With HSE06, we obtain for a vacancy–boron defect pair (VBe–BBe) in wurtzite beryllia a pairing energy (energy released on pairing) for (B_Be–Va_Be)²⁺ from B_Be⁺ + Va_Be⁺ of -0.28 eV, a pairing energy (energy released on pairing) for (B_Be–Va_Be)⁺ from B_Be⁺ + Va_Be⁰ of 0.55 eV, a pairing energy (energy released on pairing) for (B_Be–Va_Be)⁰ from B_Be⁺ + Va_Be⁻ of 1.13 eV, a pairing energy (energy released on pairing) for (B_Be–Va_Be)⁻ from B_Be⁺ + Va_Be²⁻ of 1.64 eV and a pairing energy (energy released on pairing) for (B_Be–Va_Be)³⁻ from B_Be⁻ + Va_Be²⁻ of -0.20 eV.

With r²SCAN+U and PBEsol+U, we obtain for tetragonal Cu₂FeSnS₄ (copper iron tin sulfide) [#111] a ν of the strongest IR band of 329 cm-1, an absolute infrared intensity of the most intense band of 661 km/mol, a sum of IR intensities of 1564 km/mol and a max. polar LO freq. of 344 cm-1.